[r2SCAN+rVV10] Lu2MgSe4 in Imma, no. 74: bulk modulus B = 55 GPa
[r2SCAN, with a core hole] LaPd2Si6Th in P4mm, no. 99, element: Pd: mean Pd 3d5/2 BE (with core hole) = 337.86 eV, range of Pd 3d5/2 core-level binding energies across sites = 0.13 eV
[DFT (PBEsol)] C15 ZrMo2 in Fd-3m, at 5 GPa: e-ph coupling constant = 0.293, electronic MFP λe (T = 300 K) = 9.710 nm
[r2SCAN+rVV10] Ti2Nb4C in C2/m: net magnetization = 0.0 μB/atom